First-principles data

According to DFT-r2SCAN, Ga₅In (Cmmm, No. 65) has a volume of the conventional unit cell of 232.4 Å³, a number of formula units Z of 2 and a volume per atom of 19.37 Å³.

At the DFT-PBEsol level, YbPdCu4 (F-43m) shows a volume of the conventional unit cell of 334.8 Å³, a number of atoms in the cell of 24 and a volume per atom of 13.95 Å³.

At the vdW-DF3-opt2 level, Th₃Si₂ (P4/mbm, No. 127) shows a volume of the conventional unit cell of 252.4 Å³ and a number of formula units Z of 2.

According to MS0, Ti₃WN₄ (P3m1, No. 156) has a volume of the conventional unit cell (8 atoms) of 96.72 Å³.

At the CAM-B3LYP level, CsRb3AuICl2 (Pm) shows a volume of the conventional unit cell of 356.8 Å³ and a number of atoms in the cell of 8.

According to DFT-r2SCAN, Sc₂S₂Se (Immm, No. 71) has a volume of the conventional unit cell of 228.9 Å³ and a number of atoms in the cell of 10.

According to PET-OMat-S (machine-learned potential), FeMnP₂ (Pmn2₁, No. 31) has a volume of the conventional unit cell (Z = 2) of 91.63 Å³.

At the DFT-r2SCAN level, PtRu₃ (Pmm2, No. 25) shows a volume of the conventional unit cell of 55.91 Å³ and a number of atoms in the cell of 4.